Computed values

[r2SCAN] Ti5Co4Zn (P4/mmm): largest spin moment within a sphere = 1.42 μB
[PBE0] bixbyite diindium trioxide, W replacing In complexed with an In vacancy (remark: the host may rearrange around W_In–v_In(+3)): binding energy (positive if they attract) (W_In(+3) + v_In(0) → W_In–v_In(+3)) = 1.30 eV
[r2SCAN] AgGaAl14 (Amm2): interband ε2 (0.5 eV) = 286, interband ε2 (0.75 eV) = 181, interband ε2 (1 eV) = 98, interband ε2 (1.25 eV) = 70, interband ε2 (1.5 eV) = 52, interband ε2 (2 eV) = 24
[HSE06] Cd4PbS4Se (R3m): calculated band gap = 1.9 eV
[HSE06] F-43m GaN(111)B on F-43m BP(111)A, fit 4 (remark: not checked against measurements): valence offset (film less substrate) = -2.08 eV, conduction offset (film less substrate) = -1.01 eV
[r2SCAN] SrCaGa4O8 (Imm2): largest longitudinal e = 1.35 C/m², largest longitudinal d = 12.1 pC/N, largest shear d = 15.1 pC/N, size of hydrostatic d = 3.3 pC/N, largest longitudinal g = 111 mV m/N, largest thickness coupling k2 = 11.1 %
[r2SCAN] CrPd14Sn (P4/mmm): nearest neighbours (Cr–Pd) = 2.75 Å, nearest neighbours (Pd–Pd) = 2.76 Å, nearest neighbours (Pd–Sn) = 2.77 Å
[HSE06] SiAs4Se8(100) (F-43m), As2Se4-terminated, with Si beneath, from the bulk band edges: surface electron affinity = 4.5 eV
[r2SCAN+D4] Ga4SiO8 (C2/m): calculated smallest direct gap = 3.428 eV
[r2SCAN] Hf15Pb6C10 (P-3m1): volume = 17 Å³/atom
[r2SCAN] La2YSi2 (P4/mbm): bulk modulus = 67 GPa
[r2SCAN] TiV2W2 (P2_1/m): net moment = 0.0 μB/atom
[r2SCAN+rVV10] amorphous Se0.45Te0.28Ge0.27 (remark: a learned potential made the glass): harmonic heat capacity (500 K) = 0.270 J/(g K), harmonic heat capacity (600 K) = 0.271 J/(g K)
[r2SCAN+rVV10] C16H13N3O3 (R3): energy of formation = -0.1 eV/atom
[HSE06] ordered Ga0.5Al0.5Sb (R3m), Al self-interstitial (remark: further charges may be stable): transition level above valence band (+1/0) = 1.05 eV, transition level below conduction band (+1/0) = 0.00 eV
[HSE06] germanium(IV) oxide (Pbcn): calculated least direct gap = 4.01 eV; vs observed: GeO2 (rutile, P42/mnm): band gap 4.6 eV
[r2SCAN + spin-orbit coupling] Ba2PdHfO6 (Fm-3m), p-type carriers (remark: The undoped crystal's own electrons and holes change the coefficient by 10 μV/K or more up to 10¹⁸ per cm³ at 900 K, and the second set's often at heavier doping and lower temperature too. Those values hang on the gap, and on giving electrons and holes the same relaxation time. r2SCAN usually makes a gap too narrow. HSE06 gives these bands a gap of 2.85 eV): highest power factor over relaxation time (300 K) = 20 ×10¹⁰ W/(m K² s), highest power factor over relaxation time (600 K) = 42 ×10¹⁰ W/(m K² s), highest power factor over relaxation time (900 K) = 52 ×10¹⁰ W/(m K² s)
[r2SCAN] MgMnPt4Al2 (R-3m): unscreened plasma energy of free electrons = 6.80 eV, least unscreened plasma energy over polarisations = 6.51 eV, lowest plasmon = 18.83 eV, plasmonic quality −ε1/ε2 at 633 nm = 0.84, sunlight absorbed by an opaque piece = 32 %, daylight through a 10 nm film = 42 %
[PBEsol] RbNa2H3 (Immm): elastic Debye temperature = 314.7 K
[r2SCAN] Hf4Ir3Cu (I4/mmm): reflectance (450 nm) = 37 %, reflectance (550 nm) = 49 %, reflectance (633 nm) = 54 %, reflectance (650 nm) = 55 %
[r2SCAN+rVV10] AuSnGeAs (R3m): field gradient Vzz (As) = -0.13 ×10²¹ V/m², field gradient's asymmetry (As) = 0.05, quadrupole coupling size (As) = 0.988 MHz, highest NQR line (As) = 0.494 MHz
[rVV10] PH4I (P4/nmm), two-dimensional structure, thickness of 2 layers: cleavage energy = 0.9 J/m2
[r2SCAN+rVV10] HgGa2S2 (Pbca): net moment = 0.0 μB/atom
[HSE06 + spin-orbit coupling] AgIn2AsS2 (I-4m2): undoped conductivity over relaxation time (a, 600 K) = 0.0022 ×10¹⁸ per Ω m s, undoped conductivity over relaxation time (a, 900 K) = 0.052 ×10¹⁸ per Ω m s, undoped conductivity over relaxation time (c, 600 K) = 0.0018 ×10¹⁸ per Ω m s, undoped conductivity over relaxation time (c, 900 K) = 0.042 ×10¹⁸ per Ω m s
[PBEsol] Ni5Ag4 (I4/m): energy of formation = 0.3 eV/atom
[PBEsol] ordered In0.25Ga0.75P (R3m), cell parameters taken from InGa3As4: lowest optical phonon at the zone centre (negative if imaginary) = 54.75 cm⁻¹
[r2SCAN] Ir2NbAl (P4/mmm): states at Fermi level with spin-orbit coupling = 0.43 per eV per atom, cohesive energy with spin-orbit coupling = 6.54 eV/atom
[r2SCAN] Mn2CoAl (P4mm): interband ε2 (0.5 eV) = 27, interband ε2 (0.75 eV) = 20, interband ε2 (1 eV) = 21, interband ε2 (1.25 eV) = 18, interband ε2 (1.5 eV) = 20, interband ε2 (2 eV) = 18
[PET-OMat-S (machine-learned potential)] Mg2ZnSe2Te (I-4m2): lowest optical phonon at the zone centre (negative if imaginary) = 49.46 cm⁻¹
[r2SCAN] gallium nitride (0001)–BeAu interface: interface energy = 0.56 J/m²
[r2SCAN] BaSr4Ni (C2/c): resistivity times mean free path along worst axis = 71.2 ×10⁻¹⁶ Ω m², spin polarisation of current = -2 %
[r2SCAN with HSE06 band edges] AlGaN2(10-10)–gadolinium diboride interface (remark: this method failed its lab check; 4f levels left out): electron barrier = 1.46 eV, hole barrier = 2.72 eV